First-principles data

DFT (LDA) run on tetragonal Zr4CoPt (P4/mcc, #124), (101) slab, film thickness 8.3 Å finished: DOS near EF (about ±0.2 eV) = 1.144 states/eV per atom